Ba$_{2}$Mg$_{3}$Si (space group R-3m) / SevenNet-0 (machine-learned potential) / volume 29.5 Å³ per atom
Cs$_{2}$KOsO$_{6}$ (space group Pmn2$_{1}$) / DFT (r2SCAN) / volume 18.7 Å³ per atom
FrInO$_{2}$ (space group I-42d) / DFT (r2SCAN) / volume 21.9 Å³ per atom
Tl$_{2}$PbI$_{3}$Cl (space group Cm) / AM05 / volume 44.6 Å³ per atom